Computed values

PdAuSb3 (Pm, No. 6) by r²SCAN => cell volume (Z = 2) 236.0 Å³
ZrNbN2 (R-3m, No. 166) by r²SCAN => cell volume V (hexagonal axes) 136.3 Å³, number of formula units Z 3
Ra2NbMoO6 (Fm-3m, No. 225) by HSE06 => conventional cell volume (40 atoms) 564.0 Å³
MnCo3 (R-3m, No. 166) by HISS => volume of the conventional unit cell (hexagonal axes, 12 atoms) 157.8 Å³
MgY3Sn2 (P4/mmm, No. 123) by PBEsol => unit cell volume (6 atoms) 155.1 Å³, volume per atom 25.84 Å³
Sc4Os6AlSi (P-3m1) by r²SCAN => unit-cell volume (Z = 1) 195.2 Å³
BeAg2SiTe4 (I-4, No. 82) by HSE06 => cell volume 448.0 Å³, number of atoms in the cell 16
L11 PtAg (R-3m) by PET-OMat-S (machine-learned potential) => unit-cell volume (hexagonal axes, Z = 3) 98.36 Å³
PtHg4 (Im-3m, No. 229) by r²SCAN => cell volume 250.4 Å³, number of atoms in the cell 10, volume per atom 25.04 Å³
CuAg3O2 (R-3m) by MACE-MPA-0 (machine-learned potential) => unit cell volume (hexagonal axes, 18 atoms) 310.2 Å³, volume per atom 17.24 Å³
Sr11Cd6Sb12 (C2/m, No. 12) by r2SCAN+rVV10 => cell volume V (Z = 2) 1868 Å³
Y4Co5Ru (C2, No. 5) by r²SCAN => unit cell volume 366.8 Å³, number of formula units Z 2
SrPbBaBN3 (I4/mmm, No. 139) by r²SCAN => unit cell volume 532.9 Å³, number of atoms in the cell 28
MgAg4Zn5 (P4/mmm, No. 123) by r²SCAN => volume of the conventional unit cell 157.9 Å³, number of formula units Z 1, volume per atom 15.79 Å³
tungsten trioxide (Pm-3m, No. 221) by PBE => unit cell volume 56.38 Å³, number of formula units Z 1
TiCu6Al (Pmm2, No. 25) by EAM (force field) (remark: doubtful: it relaxed to a cell whose proportions differ from the given one's by over 8%) => unit cell volume (Z = 1) 107.4 Å³